First-principles data

Co2Cu2Ni3 (space group P-1) by hybrid DFT (HSE06) → magnetic moment per atom 0.9 μB/atom
L12-ordered Au3Cu by DFT (PBEsol) → formation energy per atom 0.0 eV per atom [expt.: Au3Cu (phase not stated): formation enthalpy = -16.1 kJ/mol (298 K)]
Au1 P1 S2 (space group Pm), -1% equibiaxial strain in (100) by r2SCAN+D4 → volume 22 A^3/atom
Hf1 Mg2 N4 Ti1 (space group P2/m), CB electrons by HSE06 + SOC → (S²σ/τ)_max at room temperature 9.7 ×10¹⁰ W/(m K² s), (S²σ/τ)_max at T = 600 K 30 ×10¹⁰ W/(m K² s), (S²σ/τ)_max at T = 900 K 55 ×10¹⁰ W/(m K² s)
Ga4GeSb2Te (space group I-42m) by AMSET (on HSE06's bands) → photodiode electron mobility μ_n 5229.0 cm² V⁻¹ s⁻¹, μ_p in the photodiode 494.8 cm² V⁻¹ s⁻¹
Ga9 Sc1 Y2 (space group P4/mmm) by DFT (r2SCAN) → volume-normalized absorption cross section of a small nanosphere in water (400–700 nm) 9.9 μm²/μm³, volume-normalized absorption cross section of a small nanosphere in water (700–1350 nm) 3.7 μm²/μm³
Cu1 Ga2 Te4 (space group P-42m) by PET-OMat-S (machine-learned potential) → second-order elastic constant C44 19.75 GPa, Poisson's ratio from the Hill-averaged bulk and shear moduli 0.305, polycrystalline longitudinal sound velocity 2.966 km/s, polycrystalline transverse sound velocity 1.570 km/s, elastic-constant Debye temperature T_D 167.8 K
Ba3 Fe1 O9 Ta2 (space group C2/m) by r2SCAN+U → magnetic moment per atom 0.0 μB/atom
ScVGe (space group I4/mmm) by DFT (r2SCAN) → magnitude of the V quadrupole coupling constant 0.505 MHz, maximum vanadium nuclear quadrupole resonance (NQR) frequency 0.108 MHz, V_zz(Ge) -0.05 ×10²¹ V/m², EFG asymmetry parameter η at the Ge site 0.00, magnitude of the Ge quadrupole coupling constant 0.222 MHz, maximum germanium nuclear quadrupole resonance (NQR) frequency 0.037 MHz
Ir1 La6 O12 (space group R-3) by DFT (r2SCAN) → unsigned on-site spin magnetic moment (Ir, w/ SOC) 1.15 Bohr magnetons
Ca3CoIrO6 (space group C2/c) by r2SCAN+U and HSE06 → wavenumber of the highest-lying longitudinal polar phonon 697 cm-1
Ag4 Ba1 Ca1 S4 (space group C2/m) by r2SCAN+D3(BJ) → effective mass of electrons 0.20 m0
As1 Te1 Y1 (space group Pnma) by HSE06 + SOC → undoped Seebeck coefficient at 600 K -24 uV/K, undoped Seebeck coefficient at 900 K -42 uV/K
Co2 Sb2 Y1 (space group I4/mmm) by DFT (r2SCAN) → avg. Bader charge (Y) 1.70 e, avg. Bader charge (Co) -0.28 e, avg. Bader charge (Sb) -0.57 e
Am1 Ba2 O6 Zn1 (space group Fm-3m) by DFT (r2SCAN) → calculated band-gap energy 0.6 eV
Ba3 La4 O9 (space group R3), CB electrons by HSE06 + SOC → Seebeck coefficient at 600 K and a carrier concentration of 1e+18 cm⁻³ -508 uV/K, Seebeck coefficient at 600 K and a carrier concentration of 1e+19 cm⁻³ -312 uV/K, Seebeck coefficient at 600 K and a carrier concentration of 1e+20 cm⁻³ -134 uV/K, Seebeck coefficient at 600 K and a carrier concentration of 1e+21 cm⁻³ -2 uV/K